First-principles data

* GaAlAsP in R3m: AFQMC on cohesion (against r2SCAN) correction by AFQMC to the cohesive energy 0.09 eV per atom
* α-PbCsBr3: AFQMC on cohesion (against r2SCAN) correction by AFQMC to the cohesive energy 0.15 eV per atom
* ordered MgGeAs1.5P0.5 in #5: AFQMC on cohesion (against r2SCAN) correction by AFQMC to the cohesive energy 0.04 eV per atom